## monoclinic Na4ScNbN4 (P2/m)
PET-OMat-S (machine-learned potential) results
unit cell volume (Z = 1): 164.5 Å³

## orthorhombic RhPd5 (Cmmm)
PBEsol results
unit cell volume: 172.5 Å³
number of atoms in the cell: 12
volume per atom: 14.37 Å³

## rhombohedral GaB (R3m)
HSE06 results
unit cell volume (hexagonal axes, 12 atoms): 146.7 Å³
volume per atom: 12.22 Å³

## Au2InGaO4 (P-3m1)
r2SCAN results
unit cell volume: 106.8 Å³
number of atoms in the cell: 8
volume per atom: 13.35 Å³

## orthorhombic Li2TaNbO6 (Imm2)
r2SCAN results
unit cell volume: 247.7 Å³
number of formula units Z: 2

## orthorhombic LaNi5Cu7 (Imm2)
r2SCAN results
unit cell volume (Z = 2): 331.2 Å³

## orthorhombic Ba3AlO5 (Pnma)
r2SCAN results
unit cell volume: 618.8 Å³
number of atoms in the cell: 36

## Al2O3 (C2/c)
r2SCAN results
unit cell volume (80 atoms): 735.2 Å³
volume per atom: 9.190 Å³

## trigonal Fe7Al2 (P-3m1)
HSE06 results
unit cell volume: 114.5 Å³
number of formula units Z: 1

## hexagonal Rh2B3 (P63/mmc)
PBEsol results
unit cell volume (10 atoms): 95.90 Å³

## orthorhombic InAlN2 (Pna21)
HSEsol results
unit cell volume: 198.7 Å³
number of formula units Z: 4
volume per atom: 12.42 Å³

## orthorhombic ScMo2C3 (Immm)
r2SCAN results
unit cell volume: 128.9 Å³
number of atoms in the cell: 12

## orthorhombic HfZrBi2S2 (Imm2)
PET-MAD-S 1.6 (machine-learned potential) results
unit cell volume: 287.7 Å³
number of formula units Z: 2
volume per atom: 23.97 Å³

## tetragonal Sr3CaZr4O12 (P-42m)
r2SCAN results
unit cell volume: 275.4 Å³
number of formula units Z: 1

## tetragonal Mg2ZnO3 (I4/mmm)
PBE results
unit cell volume: 117.7 Å³
number of atoms in the cell: 12

## L12 Pd3Mn (Pm-3m)
SevenNet-0 (machine-learned potential) results
unit cell volume: 60.88 Å³
number of formula units Z: 1

## monoclinic Ni3Pd4 (C2/m)
OFR2 results
unit cell volume (Z = 2): 182.1 Å³
volume per atom: 13.01 Å³

## orthorhombic PdPtSi2 (Pmc21)
PET-OMat-S (machine-learned potential) results
unit cell volume: 121.7 Å³
number of atoms in the cell: 8

## tetragonal Au4Cu (I4/mmm)
r2SCAN results
unit cell volume: 163.4 Å³
number of atoms in the cell: 10

## tetragonal Ge2Zn3As2O2 (I4/mmm)
PBEsol results
unit cell volume: 275.6 Å³
number of atoms in the cell: 18

## monoclinic Ca4Ge2O (P21/m)
r2SCAN results
unit cell volume: 356.0 Å³
number of atoms in the cell: 14
volume per atom: 25.43 Å³

## monoclinic YTiIrO6 (C2/c)
r2SCAN results
unit cell volume: 442.1 Å³
number of atoms in the cell: 36

## tetragonal ScMg2Rh (P4mm)
r2SCAN results
unit cell volume: 77.80 Å³
number of formula units Z: 1
volume per atom: 19.45 Å³

## monoclinic RbAgFeCl5 (C2/c)
r2SCAN+U+rVV10 results
unit cell volume: 908.8 Å³
number of formula units Z: 4